formula, space group, case, functional, remark, result, measured
cobalt(II) tetrafluoroborate, C2/c, -, r2SCAN+U+rVV10, -, rms atomic displacement of cobalt per Cartesian direction at 298 K 0.136 Å; rms atomic displacement of boron per Cartesian direction at 298 K 0.137 Å; rms atomic displacement of fluorine per Cartesian direction at 298 K 0.155 Å, -
RbAgYCl6, C2, -, r2SCAN+rVV10, -, energy above the ground-state hull 71 meV/atom; cohesion energy 3.69 eV per atom; density 2.93 g cm⁻³, -
Mg14HfAl, Amm2, -, r2SCAN meta-GGA, -, calculated E_g^SOC 0.00 eV, -
cerussite (lead carbonate), Pnma, -, HSE06+D3, D3 may have made this false, calculated min. direct gap 4.78 eV, band gap 4.4 eV
Ti2VNiIr2Al2, P-4m2, -, r2SCAN meta-GGA, -, energy above the ground-state hull 0.0 meV/atom; cohesion energy 5.89 eV per atom; density 9.54 g cm⁻³; formation energy per atom including spin-orbit coupling -0.870 eV per atom, -
Ni6SiSb, P4/mmm, -, MACE-MPA-0 (machine-learned potential), -, Hill shear modulus 75.99 GPa; Hill-averaged Young's modulus 200.1 GPa; C11 255.6 GPa; C12 145.1 GPa; C13 145.0 GPa; C33 256.9 GPa, -
Mg2Zn2Ga7, C2/m, -, r2SCAN meta-GGA, -, N_3d(E_F) of Zn in states/(eV·Zn atom) 0.009; N_4s(E_F) of Ga in states/(eV·Ga atom) 0.079; N_4p(E_F) of Ga in states/(eV·Ga atom) 0.29, -
palmierite-type strontium phosphate, -, -, r2SCAN+rVV10, -, C33 217 GPa; C44 52.0 GPa; C66 50.8 GPa, -
Cu2ZnSiSe2S2, C2, -, r2SCAN meta-GGA, -, average on-site IFC (Cu) 69 N/m; average on-site IFC (Zn) 93 N/m; average on-site IFC (Si) 245 N/m; average on-site IFC (Se) 156 N/m; average on-site IFC (S) 169 N/m, -
BaSrPtAg, F-43m, -, r2SCAN meta-GGA, -, unscreened Drude plasma frequency ħω_p 4.28 eV; ħω of the lowest plasmon 1.20 eV; width Δ(ħω) of the transparency band above the plasmon 0.00 eV; percentage of solar radiation absorbed by an opaque slab 51 %; visible light transmission (VLT) through a 10 nm film 29 %; interband ε_2 averaged over 800–2500 nm 4.6, -
Sr5Ca3Mn5Ti3O24, P1, -, r2SCAN+U, -, magnetic polarization J 0.079 T, -
Ba3GdLuS6, R-3c, -, r2SCAN+rVV10, -, depth of the other spin channel's band edge below the valence band maximum 0.05 eV; absolute difference between majority- and minority-spin CBM energies 0.24 eV, -
tantalum diselenide, R-3m, uniaxial strain ∥ [1-100]: +2.4%, r2SCAN+D3(BJ), -, cell length c 19.14 Å; density 8.241 g cm⁻³; nearest-neighbor distance averaged over all atoms 2.594 Å; shortest Ta nearest-neighbour distance 2.594 Å; maximum first-shell Ta–neighbour separation r_max 2.605 Å; average lateral strain -0.422 %, "unstrained TaSe2 (3R, R-3m): a = 3.428, c = 19.1 Å (phase reported at Ta excess x 0.03-0.25); unstrained TaSe2 (CdCl2 type, R-3m): density 8.593 g/cm³ (powder, X-ray density)"
YCoRu, Imma, -, r2SCAN meta-GGA, -, 450 nm reflectance 57 %; 550 nm reflectance 62 %; 633 nm reflectance 63 %; 650 nm reflectance 64 %, -
Sc3VC2P2, P-3m1, -, r2SCAN+SOC, -, DOS within ~0.4 eV of E_F 0.393 states/eV per atom, -
CaLi2S2, P-3m1, -, HSE06+BSE, -, binding energy of the lowest Q = 0 exciton 0.535 eV; E_X (lowest bright state) 4.644 eV; index of refraction n at a wavelength of 589 nm accounting for electron-hole attraction 2.328, -
La3Ru8B6, Fmmm, -, r2SCAN meta-GGA, -, atomic volume 14.0 Å³ per atom, -
Sc2Hf2Ag, I4/mmm, -, r2SCAN meta-GGA, -, elastic stiffness constant C11 150 GPa; elastic stiffness constant C12 30.5 GPa; elastic stiffness constant C13 63.9 GPa; elastic stiffness constant C33 128 GPa; elastic stiffness constant C44 59.3 GPa; elastic stiffness constant C66 30.6 GPa, -
ordered ZrIn0.8Al0.2, P4/mmm, -, r2SCAN meta-GGA, -, ΔH_f -0.44 eV per atom, -
strontium hypophosphite, C2/c, -, r2SCAN+rVV10, -, "r.m.s. amplitude of vibration of phosphorus parallel to the a axis at 298 K 0.133 Å; square root of the b-axis mean-square displacement of P at 298 K 0.116 Å; u_rms,∥c(P, 298 K) 0.117 Å; r.m.s. amplitude of vibration of oxygen parallel to the a axis at 298 K 0.166 Å; square root of the b-axis mean-square displacement of O at 298 K 0.120 Å; u_rms,∥c(O, 298 K) 0.120 Å", -
TlCu2InCl6, R-3, -, HSE06 hybrid DFT, -, calculated largest energy gap near the Fermi level 2.808 eV; calculated energy of the lowest unoccupied state relative to the highest occupied state 2.808 eV, -
Ac2CdZrO6, P2_1/c, -, r2SCAN meta-GGA, -, atomic volume 15.1 Å³ per atom, -
CuGeON, Pmc2_1, -, r2SCAN meta-GGA, -, electron effective mass m_n* (density of states) 0.53 m_0; effective density of states in the conduction band at 300 K 9.7e+18 cm⁻³; energy offset of the second conduction band from the first 1.03 eV; hole effective mass m_p* 1.2 m_0; hole density-of-states effective mass 2.1 m_0; hole effective density of states (Nv) at 300 K 7.9e+19 cm⁻³, -
Li5SbS3I2, Pnnm, -, r2SCAN meta-GGA, -, pressure derivative of the band gap -47.6 meV/GPa; calculated V(dE_g/dV) 1.06 eV; calculated logarithmic volume derivative of the minimum direct bandgap 1.07 eV; bulk modulus 22.2 GPa, -
Fe6InSb, P4/mmm, +1.2% biaxial strain in the (001) plane, DFT (PBEsol), -, DOS within ~0.2 eV of E_F 0.920 states/eV per atom; near-E_F spin polarization -40.36 %; maximum spin magnetic moment on a single atom 2.375 μ_B; magnetocrystalline anisotropy K per atom (K > 0 for an easy axis) -0.044 meV/atom; MAE per unit volume (positive for easy-axis anisotropy) -0.533 MJ/m³; orbital magnetic moment of the most magnetic element 0.064 μ_B, -
CaAgScSe3, P21/m, -, r2SCAN meta-GGA, -, electron Fröhlich parameter α_e 1.27; conduction-band polaron binding energy 37 meV; effective mass of the electron polaron 0.68 m_0; hole–LO-phonon Fröhlich coupling α_h 1.29; E_bind of the hole polaron 37 meV; polaron-renormalized hole effective mass 0.61 m_0, -
PdSiSe3, C2/m, T/K = 600, r2SCAN+rVV10, -, phononic part of the thermal conductivity for heat flow along the crystallographic a axis 0.50 W/(m·K); lattice thermal conductivity along [010] 11 W/(m·K); lattice part of the thermal conductivity along c 0.62 W/(m·K), -
ordered BeSnAs1.5P0.5, C2, -, r2SCAN shifted to the HSE06 gap, -, long-wavelength limit of the optical refractive index n_∞ 3.26; electronic part of the relative permittivity (ε_el) 10.6; index of refraction n for 589 nm light 3.89; long-wavelength birefringence 0.158; birefringence Δn at 589 nm 0.260; direct-transition absorption onset at α = 1 × 10⁴ cm⁻¹ 1.94 eV, -
Sr2CdWO6, P2_1/c, -, HSE06 hybrid DFT, -, ΔH_f -2.42 eV per atom, -
double perovskite Ba2ScSbO6, -, conduction electrons, r2SCAN with spin–orbit coupling, -, Seebeck coefficient at 900 K and a carrier concentration of 1e+18 cm⁻³ -664 μV K⁻¹; Seebeck coefficient at 900 K and a carrier concentration of 1e+19 cm⁻³ -466 μV K⁻¹; Seebeck coefficient at 900 K and a carrier concentration of 1e+20 cm⁻³ -272 μV K⁻¹; Seebeck coefficient at 900 K and a carrier concentration of 1e+21 cm⁻³ -107 μV K⁻¹, -
Ba6Mo3O14, P3, -, r2SCAN+U shifted to the HSE06 gap, -, "refractive index at 589 nm (E ⊥ c) 2.07; n (E ∥ c, λ = 589 nm) 2.04", -
TaZn8, I4/mmm, -, r2SCAN meta-GGA, -, N_5d(E_F) of Ta in states/(eV·Ta atom) 1.47; N_3d(E_F) of Zn in states/(eV·Zn atom) 0.013, -